## SrRu₂Sn₂B in P4/mmm
r2SCAN results
elastic constant C11: 270 GPa
elastic constant C12: 78.5 GPa
elastic constant C13: 54.9 GPa
elastic constant C33: 137 GPa
elastic constant C44: 59.9 GPa
elastic constant C66: 97.0 GPa